Simulation summary

Task: estimate the GGA-PBEsol result for CdPd5CsS2 (P4/mmm, No. 123).
Answer: net magnetic moment 0.00 μB/formula unit

Task: estimate the r²SCAN result for MoWO3N (Pc, No. 7).
Answer: total magnetic moment 0.00 μB/formula unit

Task: estimate the r²SCAN result for ZrPu2Li3S6 (C2/m, No. 12).
Answer: net moment 11.00 μB/formula unit

Q: What does r²SCAN give for AuCoNb (Cmcm, No. 63)?
A: The total magnetic moment is 0.00 μB per formula unit.

Task: estimate the r²SCAN result for Al2Mn (P4/mmm, No. 123).
Answer: net magnetic moment 0.00 μB/formula unit

Q: What does r2SCAN+rVV10 give for LiMn4AsTe3 (Pmmn)?
A: The net moment is 0.00 μB per formula unit.

Q: What does r2SCAN+U give for CsFeO4 (I41/a, No. 88)?
A: The net magnetic moment is 0.00 μB/formula unit.

Q: What does r2SCAN+rVV10 give for PaInLiBr6 (P-31c, No. 163)?
A: The total spin moment is 1.00 μB per formula unit.

Q: What does r²SCAN give for FeMnB (Fmmm, No. 69)?
A: The total spin moment per formula unit is 4.56 μB.

Task: estimate the r²SCAN result for SnCoIn2 (P63/mmc, No. 194) (remark: another spin order may be lower).
Answer: magnetic moment 1.24 μB per formula unit

Q: What does r²SCAN give for PrAsO (Imm2, No. 44) (remark: 4f moments left out)?
A: The net magnetic moment per formula unit is 0.00 μB.

Task: estimate the GGA-PBEsol result for MnVBi2Br2 (Pm) (remark: not the ground state).
Answer: net magnetic moment 6.35 μB/formula unit

Task: estimate the TASK result for BiCrO3 (Pm-3m, No. 221) (remark: not the ground state).
Answer: net moment 3.0 μB per formula unit

Q: What does r2SCAN+U give for Cr2Sc4Fe3Mn3O18 (P31m, No. 157)?
A: The magnetic moment is 5.00 μB per formula unit.

Q: What does r2SCAN+rVV10 give for TaCuS3 (Pnma, No. 62)?
A: The net magnetic moment per formula unit is 0.00 μB.

Task: estimate the rev-vdW-DF2 result for Ga2SeS (P-3m1, No. 164).
Answer: net moment per formula unit 0.00 μB

Q: What does r²SCAN give for SnPt2Zn2O8 (Pnnm, No. 58)?
A: The total magnetic moment is 0.00 μB per formula unit.

Task: estimate the r²SCAN result for Mo4AlMg3N8 (P63/mmc, No. 194).
Answer: magnetic moment per formula unit 0.00 μB

Q: What does rev-vdW-DF2 give for manganese phosphorus triselenide (C2, No. 5)?
A: The total magnetic moment is 0.00 μB/formula unit.

Task: estimate the r2SCAN+U result for Cr2O3F (P21, No. 4).
Answer: magnetic moment 5.00 μB/formula unit

Q: What does PBE+U give for V3NbO8 (C222, No. 21) (remark: another spin order may be lower)?
A: The magnetic moment is 4.00 μB/formula unit.

Q: What does GGA-PBEsol give for Pd9MnTa2 (P4/mmm, No. 123) (remark: other calculations of this phase find no net moment)?
A: The total spin moment per formula unit is 4.98 μB.

Task: estimate the HSE03 result for epsilon-V2LiO5 (remark: another spin order may be lower).
Answer: magnetic moment per formula unit 1.00 μB

Q: What does PBE0 give for L12 YPd3 (Pm-3m)?
A: The net moment per formula unit is 0.00 μB.

Task: estimate the r²SCAN result for Os4Sc3Pa (P4/mmm, No. 123).
Answer: net magnetic moment 0.00 μB per formula unit

Q: What does GGA-PBEsol give for Ti29S30 (Cm, No. 8)?
A: The net moment is 0.00 μB/formula unit.

Q: What does r²SCAN give for EuMg2Si2 (P4/mmm)?
A: The magnetic moment is 0.00 μB per formula unit.

Q: What does r²SCAN give for Mn2FeCo (P4mm)?
A: The net magnetic moment per formula unit is 2.7 μB.

Task: estimate the BEEF-vdW result for Cu2Co3Ho (P6/mmm, No. 191) (remark: another spin order may be lower).
Answer: net magnetic moment 7.66 μB per formula unit

Task: estimate the r2SCAN+rVV10 result for In3Sr5 (I4/mcm, No. 140).
Answer: net magnetic moment per formula unit 0.00 μB

Q: What does r²SCAN give for antifluorite dicalcium silicide?
A: The net moment is 0.00 μB/formula unit.

Q: What does r²SCAN give for SmAu4Al6 (I4/mmm) (remark: 4f moments left out)?
A: The magnetic moment is 0.00 μB/formula unit.